Calculated properties

When NaMn<sub>7</sub>Ir<sub>6</sub>As (space group P4/nmm, No. 129) is calculated with DFT-r2SCAN, the volume of the unit cell is 441.0 Å³ and the number of atoms in the cell is 30.

We ran DFT-HSE06 on ZnCN<sub>2</sub> (space group I-42d, No. 122) and found that its volume of the unit cell (Z = 8) is 430.1 Å³ and its volume per atom is 13.44 Å³.

We ran DFT-PBEsol on Ba<sub>2</sub>Cu<sub>6</sub>In (space group P-3m1, No. 164) and found that its volume of the unit cell (9 atoms) is 175.7 Å³.

When Al<sub>2</sub>GeSiO<sub>7</sub> (space group Cm, No. 8) is calculated with DFT-PBEsol, the volume of the unit cell (Z = 2) is 231.1 Å³.

We ran r2SCAN+D3(BJ) on C<sub>4</sub>H<sub>12</sub>I<sub>6</sub>O<sub>4</sub>Ta<sub>2</sub> (space group P-1, No. 2) and found that its volume of the unit cell (Z = 1) is 484.4 Å³ and its volume per atom is 17.30 Å³.

When Ag<sub>4</sub>O<sub>3</sub> (space group I4<sub>1</sub>/amd, No. 141) is calculated with DFT-r2SCAN, the volume of the unit cell is 450.5 Å³ and the number of formula units Z is 4.

When TaCl3 (space group C2/m) is calculated with r2SCAN+D3, the volume of the unit cell is 370.2 Å³ and the number of formula units Z is 4.

When Mn7C3 (space group Pnma) is calculated with DFT-r2SCAN, the volume of the unit cell is 409.2 Å³ and the number of formula units Z is 4.

When CuGa<sub>2</sub>O<sub>4</sub> (space group I4<sub>1</sub>/amd, No. 141) is calculated with DFT-r2SCAN, the volume of the unit cell is 285.6 Å³ and the number of atoms in the cell is 28.

When ThIrAl (space group P-62m, No. 189) is calculated with MACE-MPA-0 (machine-learned potential), the volume of the unit cell (Z = 3) is 187.0 Å³.

When RhPdP (space group P4/nmm, No. 129) is calculated with DFT-r2SCAN, the volume of the unit cell is 86.35 Å³ and the number of formula units Z is 2.

When P3N3Cl6 (space group R32) is calculated with r2SCAN+D4, the volume of the unit cell (hexagonal axes) is 975.2 Å³, the number of atoms in the cell is 36 and the volume per atom is 27.09 Å³.

When Ca3Bi2O (space group Pbam) is calculated with DFT-r2SCAN, the volume of the unit cell (24 atoms) is 645.8 Å³.

We ran DFT-PBE on Ga5Sb2P2As (space group P1) and found that its volume of the unit cell is 247.2 Å³ and its number of atoms in the cell is 10.

We ran r2SCAN+rVV10 on CuAl<sub>2</sub>S<sub>4</sub> (space group Fd-3m, No. 227) and found that its volume of the unit cell (56 atoms) is 959.8 Å³ and its volume per atom is 17.14 Å³.

When KS3Cl (space group R3m) is calculated with PBE+D3(BJ), the volume of the unit cell (hexagonal axes, 15 atoms) is 421.4 Å³ and the volume per atom is 28.09 Å³.

When ZrVSi2 (space group Pmn21) is calculated with PET-OMAD-S (machine-learned potential), the volume of the unit cell is 120.2 Å³ and the number of atoms in the cell is 8.

When Ti<sub>4</sub>GaAlN<sub>2</sub> (space group P-6m2, No. 187) is calculated with DFT-PBEsol, the volume of the unit cell is 102.1 Å³ and the number of formula units Z is 1.

We ran DFT-r2SCAN on ScAg<sub>2</sub> (space group I4/mmm, No. 139) and found that its volume of the unit cell (Z = 2) is 111.4 Å³.

We ran DFT-r2SCAN on NH<sub>4</sub>HPI<sub>3</sub> (space group P-1, No. 2) and found that its volume of the unit cell is 456.6 Å³ and its number of atoms in the cell is 20.

When CuPt-ordered In<sub>0.5</sub>Ga<sub>0.5</sub>Sb is calculated with PET-MAD-S 1.6 (machine-learned potential), the volume of the unit cell (hexagonal axes, 12 atoms) is 384.1 Å³.

When W<sub>2</sub>Mo<sub>4</sub>RuIr (space group Pmmm, No. 47) is calculated with DFT-r2SCAN, the volume of the unit cell (8 atoms) is 122.8 Å³.

We ran DFT-PBEsol on InAlN<sub>2</sub> (space group P-6m2, No. 187) and found that its volume of the unit cell is 50.39 Å³ and its number of formula units Z is 1.

When Tl<sub>3</sub>Ce<sub>2</sub>ScS<sub>6</sub> (space group C2/m, No. 12) is calculated with r2SCAN+rVV10, the volume of the unit cell is 632.2 Å³ and the number of atoms in the cell is 24.

When CaNi<sub>2</sub>As<sub>2</sub> (space group I4/mmm, No. 139) is calculated with DFT-r2SCAN, the volume of the unit cell (10 atoms) is 163.4 Å³.

We ran PET-OMAD-S+D3(BJ) (machine-learned potential) on Sn<sub>3</sub>N<sub>4</sub> (space group I-43d, No. 220) and found that its volume of the unit cell (28 atoms) is 399.7 Å³.

We ran r2SCAN+rVV10 on CsRb<sub>2</sub>YBr<sub>6</sub> (space group P2<sub>1</sub>, No. 4) and found that its volume of the unit cell (Z = 2) is 781.4 Å³.

When PdRu<sub>6</sub>Sn<sub>4</sub> (space group P3m1, No. 156) is calculated with vdW-DF2 (remark: doubtful), the volume of the unit cell is 206.9 Å³, the number of formula units Z is 1 and the volume per atom is 18.81 Å³.

We ran r2SCAN+rVV10 on KMgPu<sub>2</sub>Cl<sub>8</sub> (space group P2/m, No. 10) and found that its volume of the unit cell (12 atoms) is 341.5 Å³.

We ran DFT-PBEsol on InAsS (space group P2<sub>1</sub>/m, No. 11) and found that its volume of the unit cell (Z = 2) is 128.1 Å³.

We ran DFT-r2SCAN on Ca<sub>3</sub>SSe<sub>2</sub> (space group Immm, No. 71) and found that its volume of the unit cell is 302.7 Å³, its number of formula units Z is 2 and its volume per atom is 25.22 Å³.

We ran r2SCAN+D3(BJ) on SrCuO<sub>4</sub> (space group P-1, No. 2) and found that its volume of the unit cell (Z = 2) is 154.1 Å³.